Computed values

HfMoNi6 (P-6m2, No. 187); r²SCAN; crystallographic density D_x 10.80 g/cm3; formation energy ΔE_cp relative to the most competing phases 40 meV/atom; cohesive energy E_c 5.23 eV/atom; N(E_F) 0.62 per eV per atom
Li2ThCl6 (P-31m); r²SCAN; crystallographic density D_x 3.48 g/cm3; formation energy ΔE_cp relative to the most competing phases 27 meV/atom; cohesive energy E_c 4.17 eV/atom
PdCrF6 (R-3, No. 148); r2SCAN+U; crystallographic density D_x 4.72 g/cm3
double perovskite Ba2ScNbO6 (Fm-3m); r²SCAN; crystallographic density D_x 6.04 g/cm3; formation energy ΔE_cp relative to the most competing phases -88 meV/atom; cohesive energy E_c 6.58 eV/atom
UNpWB6 (Pbam); r²SCAN; crystallographic density D_x 12.24 g/cm3; cohesive energy E_c 6.68 eV/atom; N(E_F) 0.352 per eV per atom
Co2S2BrCl (Pmm2, No. 25); r2SCAN+rVV10; crystallographic density D_x 4.42 g/cm3; formation energy ΔE_cp relative to the most competing phases 74 meV/atom; cohesive energy E_c 3.76 eV/atom
EuPtAu (Pnma, No. 62); PBE; crystallographic density D_x 13.56 g/cm3; formation energy ΔE_cp relative to the most competing phases 108 meV/atom; cohesive energy E_c 4.28 eV/atom; N(E_F) 1.59 per eV per atom
chalcopyrite CuAlTe2; r2SCAN+rVV10; crystallographic density D_x 5.30 g/cm3; formation energy ΔE_cp relative to the most competing phases -33 meV/atom; cohesive energy E_c 3.60 eV/atom [expt.: density 5.5 g/cm³ (chalcopyrite)]
Pt2Be2Si (P3m1, No. 156); r²SCAN; crystallographic density D_x 11.02 g/cm3; formation energy ΔE_cp relative to the most competing phases 44 meV/atom; cohesive energy E_c 5.36 eV/atom; N(E_F) 0.24 per eV per atom
CdGa2S4 (P-42c, No. 112); r²SCAN; crystallographic density D_x 3.93 g/cm3; cohesive energy E_c 3.47 eV/atom [expt.: CdGa2S4 (defect chalcopyrite, I-4): density 4.03 g/cm³]
LiAlBr4 (P21/m); r²SCAN; crystallographic density D_x 3.22 g/cm3; formation energy ΔE_cp relative to the most competing phases -45 meV/atom; cohesive energy E_c 3.21 eV/atom
KNb3Te6 (P-62m, No. 189); r2SCAN+rVV10; crystallographic density D_x 5.49 g/cm3; cohesive energy E_c 4.30 eV/atom; N(E_F) 0.52 per eV per atom
UTaN2 (P-6m2); r²SCAN; crystallographic density D_x 14.79 g/cm3; cohesive energy E_c 7.12 eV/atom; N(E_F) 0.324 per eV per atom
KGdGeS4 (P2_1, No. 4); r2SCAN+rVV10; crystallographic density D_x 3.76 g/cm3; formation energy ΔE_cp relative to the most competing phases -23 meV/atom; cohesive energy E_c 4.54 eV/atom
Ba2Ce2O5 (Ima2); r²SCAN; crystallographic density D_x 5.85 g/cm3; formation energy ΔE_cp relative to the most competing phases 69 meV/atom; cohesive energy E_c 6.13 eV/atom; N(E_F) 0.88 per eV per atom
Ni3PS4 (I-42m), no spin; r²SCAN; crystallographic density D_x 4.42 g/cm3; cohesive energy E_c 3.95 eV/atom; N(E_F) 0.661 per eV per atom
Ta4AlC3 MAX phase; PBE; crystallographic density D_x 12.64 g/cm3; formation energy ΔE_cp relative to the most competing phases 0 meV/atom; cohesive energy E_c 8.03 eV/atom; N(E_F) 0.35 per eV per atom [expt.: density 13.28 g/cm³ (β, ceramic)]
YTl2 (P6/mmm, No. 191); r²SCAN; crystallographic density D_x 10.20 g/cm3; formation energy ΔE_cp relative to the most competing phases 146 meV/atom; cohesive energy E_c 2.99 eV/atom; N(E_F) 0.40 per eV per atom
Ba5Nb2O9(O2) (C2/m, No. 12); r²SCAN; crystallographic density D_x 6.18 g/cm3; cohesive energy E_c 5.97 eV/atom
Bi2Te3 (Fddd, No. 70); PBE; crystallographic density D_x 6.90 g/cm3; cohesive energy E_c 2.68 eV/atom [expt.: Bi2Te3 (R-3m): cohesive energy 2.34 eV per atom (heats of formation); Bi2Te3 (tetradymite, R-3m): density 7.73 g/cm³]
RuWCN (Pmn2_1, No. 31); LDA; crystallographic density D_x 13.02 g/cm3; mean nearest-neighbour distance 2.038 Å; cell length a 2.869 Å; cell length b 5.672 Å; c-axis lattice parameter 4.875 Å; ⟨d⟩ from the Ru site to its 6 NNs 2.203 Å
Al (Fm-3m, No. 225), +1.5% biaxial strain parallel to (001); PBEsol (remark: doubtful: the k-mesh, or the interpolation on it, may be too coarse); crystallographic density D_x 2.712 g/cm3; mean nearest-neighbour distance 2.848 Å; minimum first-shell distance around Al 2.848 Å; longest Al–neighbour distance in the first coordination sphere 2.881 Å; relative change in the (001) interplanar spacing -0.880 % [expt.: unstrained Al (cubic, Fm-3m): density 2.7 g/cm³ (293 K)]
ScB2C (R-3m); r²SCAN; crystallographic density D_x 3.28 g/cm3; formation energy ΔE_cp relative to the most competing phases 179 meV/atom; cohesive energy E_c 6.50 eV/atom; N(E_F) 0.23 per eV per atom
Ta2PtAl5 (P4/mmm, No. 123); r²SCAN; crystallographic density D_x 9.072 g/cm3; mean nearest-neighbour distance 2.730 Å; cell length a 3.861 Å; c-axis lattice parameter 8.493 Å; ⟨d⟩ from the Pt site to its 12 NNs 2.813 Å
Li4UO5 (I4/m, No. 87); r²SCAN; crystallographic density D_x 5.78 g/cm3; formation energy ΔE_cp relative to the most competing phases -21 meV/atom; cohesive energy E_c 5.31 eV/atom
GeTe (Pnma); r2SCAN+rVV10; crystallographic density D_x 5.86 g/cm3; cohesive energy E_c 3.29 eV/atom [expt.: GeTe (R3m): density 6.2 g/cm³ (approximate), cohesive energy 589 kJ/mol (heats of formation)]
Ag (Fm-3m, No. 225), -2% biaxial strain parallel to (001); PBEsol; crystallographic density D_x 10.87 g/cm3; mean nearest-neighbour distance 2.809 Å; minimum first-shell distance around Ag 2.809 Å; longest Ag–neighbour distance in the first coordination sphere 2.883 Å; relative change in the (001) interplanar spacing 3.107 % [expt.: unstrained Ag (Fm-3m): density 10.5 g/cm³ (pure)]
Pb3IF5 (P4/n, No. 85); PBE; crystallographic density D_x 7.46 g/cm3; formation energy ΔE_cp relative to the most competing phases 48 meV/atom; cohesive energy E_c 3.81 eV/atom
Zr2CI2 (P-3m1, No. 164); r2SCAN+rVV10; crystallographic density D_x 6.49 g/cm3; formation energy ΔE_cp relative to the most competing phases -1 meV/atom; cohesive energy E_c 5.59 eV/atom; N(E_F) 0.15 per eV per atom
RbLaF4 (I4_1/amd, No. 141); r²SCAN; crystallographic density D_x 4.59 g/cm3; formation energy ΔE_cp relative to the most competing phases 39 meV/atom; cohesive energy E_c 5.33 eV/atom
RbCuCrS4 (I-4, No. 82); r²SCAN; crystallographic density D_x 3.27 g/cm3; formation energy ΔE_cp relative to the most competing phases 88 meV/atom; cohesive energy E_c 3.59 eV/atom
Ti2GaAl (P4/mmm, No. 123); r²SCAN; crystallographic density D_x 5.09 g/cm3; formation energy ΔE_cp relative to the most competing phases 7 meV/atom; cohesive energy E_c 4.44 eV/atom; N(E_F) 0.69 per eV per atom